[r²SCAN] Sr₄Ni₃C₅ (C2/m): elastic constant (C44) = 29.8 GPa, elastic constant (C55) = 64.7 GPa, elastic constant (C66) = 14.5 GPa, elastic constant (C15) = -5.2 GPa, elastic constant (C25) = 1.0 GPa, elastic constant (C35) = -13.8 GPa
[HSE] CsCuPTeSe₂ (P2₁/c): lattice thermal conductivity along a at 300 K by the Boltzmann equation in HSE06 = 0.37 W/(m K), lattice thermal conductivity along b at 300 K by the Boltzmann equation in HSE06 = 0.30 W/(m K), lattice thermal conductivity along c at 300 K by the Boltzmann equation in HSE06 = 0.58 W/(m K), free path beyond which half of the heat is carried at 300 K by the Boltzmann equation in HSE06 = 10.4 nm, mean lattice thermal conductivity with one isotope of each element at 300 K by the Boltzmann equation in HSE06 = 0.36 W/(m K), share of the heat-carrying phonons' scattering that is by four-phonon collisions at 300 K by the Boltzmann equation in HSE06 = 19.0 %
[r²SCAN] uvarovite (Ca₃Cr₂Si₃O₁₂) (remark: in its own antiferromagnetic order): net moment = 0.00 μB per atom
[r2SCAN shifted to the HSE06 gap] TlGeAsO₆ (P312): refractive index at long wavelengths = 2.07, electronic permittivity = 4.29, refractive index at 589 nm = 2.15, birefringence at long wavelengths = 0.017, birefringence at 589 nm = 0.040, onset of direct absorption at 1 per μm = 2.73 eV
[PET-OMAD-S (machine-learned potential)] InBP₂ (Pmc2₁) (remark: without LO-TO splitting): top optical phonon = 704 cm⁻¹
[PBEsol+DMFT at 600 K with J = 0.95 eV and a fixed double counting] Mn2TiGe (Fm-3m), j: 0.95, double counting: fixed, bands: pbesol, kelvin: 600: magnetic ions' share of the states at the poorer edge of the gap by DMFT, taken as 0 if there is no gap or a wide band sets it = 0.00 %
[r²SCAN] TaVGe (P-62m): net moment = 0.43 μB per atom
[DFT-LDA] V₂W (C2/m): theoretical band gap = 0.00 eV
[r2SCAN with spin–orbit coupling] CaBe2P2 (P-3m1) (remark: The undoped crystal's own electrons and holes change the coefficient by 10 μV/K or more up to 10¹⁸ per cm³ at 900 K, and the second set's often at heavier doping and lower temperature too. Those values hang on the gap, and on giving electrons and holes the same relaxation time. r2SCAN usually makes a gap too narrow. HSE06 gives these bands a gap of 1.36 eV): undoped carriers of each sign (600 K) = 6.9e+15 per cm³, undoped carriers of each sign (900 K) = 3.2e+17 per cm³
[r²SCAN] CaCdBe₂F₈ (I-4): volume = 10.7 Å³ per atom
[r2SCAN+rVV10] SiTe₂(0001) on top of PdSi(111), lattice match 2: work of separation = 1.17 J/m², shortest distance across = 2.65 Å, contact potential = 0.605 eV
[r²SCAN] TaRuAs (F-43m) (remark: signs depend on the cell's orientation): Pockels coefficient (r41) = -0.74 pm/V
[DFT-LDA] SnGe (P-6m2), -3% uniaxial strain along [0001]: density of states within about 0.2 eV of the Fermi level = 0.061 states/eV per atom, energy relative to the unstrained cell = 9.585 meV/atom, uniaxial stress, positive in tension = -3.664 GPa
[r2SCAN with spin–orbit coupling] CrTi₂F₉ (C2): spin magnetisation = 0.07 T
[r2SCAN+rVV10] Na2CrHf2Te6 (C2/m): states at Fermi level with spin-orbit coupling = 0.13 per eV per atom
[r2SCAN+U+rVV10] CsCuPuCl6 (C2): electrons per atom (filled shells, Cs 5p) = 6.0, band centre from the valence band top (filled shells, Cs 5p) = -6.91 eV, electrons per atom (filled shells, Cu 3d) = 9.8, band centre from the valence band top (filled shells, Cu 3d) = -1.37 eV, electrons per atom (filled shells, Pu 6d) = 2.2, electrons per atom (filled shells, Pu 5f) = 4.9
[rVV10] CaGaSi (Pmmm): density of states within about 0.2 eV of the Fermi level = 0.355 states/eV per atom
[GGA-PBEsol] A15 Nb₃Ga (111) surface (Pm-3n): surface energy = 2.17 J/m²
[r²SCAN] Li₂ZnGeO₄ (010) surface (Pc): surface energy = 0.90 J/m²
[r²SCAN] MgHf2TiN4 (Imma): quadrupole coupling size (Ti) = 4.85 MHz, highest NQR line (Ti) = 1.04 MHz
[r²SCAN] Cu₂AlGaSTe₃ (P1): energy of formation = -0.47 eV per atom
[r²SCAN] Y₂Pt₃Ge (R-3m): width of hyperbolic range = 0.00 eV, mean interband ε2 from 800 to 2500 nm = 38
[r2SCAN+rVV10] Ba3LuCrS6 (R-3c): nearest neighbours (Cr–S) = 2.46 Å, nearest neighbours (Lu–S) = 2.67 Å, nearest neighbours (Ba–S) = 3.16 Å
[PET-OMat-S (machine-learned potential)] Mg2CdHgZn2Te6 (P2), -1.2% biaxial strain in the (001) plane: lowest optical phonon at the zone centre (negative if imaginary) = 13.39 cm⁻¹